Computed values

Task: estimate the PET-OMat-S (machine-learned potential) result for YScAlN₃ (No. 44).
Answer: unit-cell volume (Z = 2) 141.0 Å³ and volume per atom 11.75 Å³

Q: What does r2SCAN+rVV10 give for KBrCl₂ (No. 61)?
A: The unit-cell volume (16 atoms) is 465.0 Å³.

Q: What does SevenNet-0 (machine-learned potential) give for TaNb₂MoCo₈ (No. 156)?
A: The unit-cell volume is 151.2 Å³ and the number of formula units Z is 1.

Task: estimate the PET-OMAD-S (machine-learned potential) result for Ba₃GeN (No. 221).
Answer: unit-cell volume (5 atoms) 158.7 Å³

Q: What does SevenNet-0 (machine-learned potential) give for tetragonal BaTiO3 (P4mm)?
A: The unit-cell volume (5 atoms) is 67.90 Å³.

Q: What does DFT-r2SCAN give for Fe₅Co₄Al (No. 129)?
A: The unit-cell volume (Z = 2) is 229.6 Å³.

Q: What does DFT-r2SCAN give for Ru₂MoGa (No. 225)?
A: The unit-cell volume (16 atoms) is 226.4 Å³.

Task: estimate the PET-MAD-S 1.6 (machine-learned potential) result for SrCu (No. 166).
Answer: unit-cell volume (hexagonal axes) 375.6 Å³, number of atoms in the cell 12 and volume per atom 31.30 Å³

Task: estimate the DFT-r2SCAN result for YB₂C₂ (No. 140).
Answer: unit-cell volume 204.6 Å³ and number of formula units Z 4

Task: estimate the DFT-r2SCAN result for WC-type MoN (No. 187).
Answer: unit-cell volume (Z = 1) 20.14 Å³

Task: estimate the DFT-r2SCAN result for MgY₂SiO₆ (No. 148).
Answer: unit-cell volume (hexagonal axes) 307.6 Å³, number of atoms in the cell 30 and volume per atom 10.25 Å³

Task: estimate the DFT-PBEsol result for SrAuGa₂Sn (No. 44).
Answer: unit-cell volume 228.0 Å³ and number of formula units Z 2